{"compound": "GaPt₆Ni₂", "space_group": "P4₂/mnm", "method": "r2SCAN", "saturation magnetic polarisation Js [T]": 0.22, "spin polarization at the Fermi level [%]": -30}
{"compound": "TiPuBaO₆", "space_group": "P3̄1c", "method": "r2SCAN", "saturation magnetic polarisation Js [T]": 0.16}
{"compound": "AlNiS₂", "space_group": "I2₁2₁2₁", "method": "r2SCAN", "saturation magnetic polarisation Js [T]": 0.16}
{"compound": "Ce3Pu2O9", "space_group": "I-4m2", "method": "r2SCAN", "saturation magnetic polarisation Js [T]": 0.57, "spin polarization at the Fermi level [%]": 100}